Au2 Ni2 Se5 (space group R-3m) was studied in r2SCAN+rVV10, where its unit cell volume (hexagonal axes) equals 526.5 Å³ and its number of atoms in the cell equals 27.
platinum digermanide (space group Pnnm) was studied in SevenNet-0 (machine-learned potential), where its unit cell volume (Z = 2) equals 110.2 Å³.
Within HSE, Hf4 Ir4 Mo3 W1 Zr4 (space group P-43m) is found to have a unit cell volume of 281.5 Å³ and a number of formula units Z of 1.
Ta2 Tc1 Ti1 (space group F-43m) was studied in r2SCAN+rVV10, where its unit cell volume equals 260.3 Å³ and its number of atoms in the cell equals 16.
O9 Sc1 Se3 (space group Cc) was studied in r²SCAN, where its unit cell volume (52 atoms) equals 776.9 Å³.
Ag7 In1 (space group Fmmm) was studied in HSE, where its unit cell volume equals 581.6 Å³, its number of atoms in the cell equals 32 and its volume per atom equals 18.18 Å³.
Al2 Ga2 P3 Sb1 (space group Amm2) was studied in r²SCAN, where its unit cell volume equals 359.0 Å³, its number of formula units Z equals 2 and its volume per atom equals 22.44 Å³.
Within r2SCAN+rVV10, Sr2Ge3O8 (space group P-1) is found to have a unit cell volume of 165.8 Å³, a number of atoms in the cell of 13 and a volume per atom of 12.75 Å³.
CrMoAs2 (space group Pmc21) was studied in HSE12s, where its unit cell volume (Z = 2) equals 117.6 Å³.
In5 Pt4 Rh2 Sn3 (space group Pm) was studied in GGA-PBEsol, where its unit cell volume (Z = 1) equals 287.3 Å³ and its volume per atom equals 20.52 Å³.
Within SevenNet-l3i5 (machine-learned potential), Ba1 F6 Na1 V1 (space group P312) is found to have a unit cell volume (9 atoms) of 155.5 Å³.
sodium hexafluorohafnate (space group P-62m) was studied in r²SCAN, where its unit cell volume equals 98.82 Å³, its number of formula units Z equals 1 and its volume per atom equals 10.98 Å³.
Within GGA-PBE, Be1 Gd1 Pt2 Si1 (space group I4mm) is found to have a unit cell volume (10 atoms) of 163.0 Å³.
B8 Cd12 Ge17 O58 (space group P-4) was studied in B3LYP, where its unit cell volume equals 1089 Å³ and its number of formula units Z equals 1.
Within EAM (force field), TaPd3 (space group P63/mmc) is found to have a unit cell volume (8 atoms) of 125.6 Å³ and a volume per atom of 15.70 Å³.
Hf1 N2 Zr1 (space group R3m) was studied in GGA-PBEsol, where its unit cell volume (hexagonal axes) equals 176.1 Å³ and its number of formula units Z equals 3.
tin niobate (space group C2/c) was studied in r²SCAN, where its unit cell volume (36 atoms) equals 469.1 Å³.
Bi1 In2 Ni4 Sb1 Ti4 (space group I-4) was studied in r2SCAN+SOC, where its unit cell volume equals 418.7 Å³, its number of formula units Z equals 2 and its volume per atom equals 17.45 Å³.
Cd1 Y1 (space group Pm-3m) was studied in PET-OMat-S (machine-learned potential), where its unit cell volume (2 atoms) equals 52.80 Å³.
Within PET-MAD-S 1.6 (machine-learned potential), Ga1 Hf2 (space group I4/mcm) is found to have a unit cell volume of 234.5 Å³ and a number of atoms in the cell of 12.
C5 N10 Sr2 Y2 (space group C2/m) was studied in r²SCAN, where its unit cell volume (Z = 2) equals 551.0 Å³ and its volume per atom equals 14.50 Å³.
bismuth (space group Im-3m) was studied in GGA-PBEsol, where its unit cell volume (2 atoms) equals 60.33 Å³ and its volume per atom equals 30.16 Å³.
Ta3Nb3Pb2 (space group R32) was studied in GGA-PBEsol, where its unit cell volume (hexagonal axes) equals 448.6 Å³, its number of atoms in the cell equals 24 and its volume per atom equals 18.69 Å³.
Within r²SCAN, Si2 Ti1 Zr2 (space group P4/mbm) is found to have a unit cell volume (Z = 2) of 177.7 Å³.
Within LDA, As2 Ga1 In2 Sb1 (space group I-4m2) is found to have a unit cell volume of 328.2 Å³ and a number of atoms in the cell of 12.
Al2 S1 Se3 Sn2 (space group Fmm2) was studied in HSE, where its unit cell volume equals 828.8 Å³ and its number of formula units Z equals 4.
TiNb2 (space group I4/mmm) was studied in r²SCAN, where its unit cell volume equals 106.1 Å³, its number of atoms in the cell equals 6 and its volume per atom equals 17.69 Å³.
Ga1 Ge1 Nb2 Sb2 (space group P-4m2) was studied in LDA, where its unit cell volume equals 110.0 Å³ and its number of formula units Z equals 1.
BaHfF6 (space group Fm-3m) was studied in r²SCAN, where its unit cell volume (32 atoms) equals 779.2 Å³.
Within RPBE, Al1 Cu2 Ni1 (space group F-43m) is found to have a unit cell volume of 199.6 Å³ and a number of formula units Z of 4.
YNb (space group P-6m2) was studied in r²SCAN, where its unit cell volume equals 47.36 Å³ and its number of atoms in the cell equals 2.
Cr2 F6 Rb1 (space group Imma) was studied in r2SCAN+U, where its unit cell volume equals 557.6 Å³ and its number of atoms in the cell equals 36.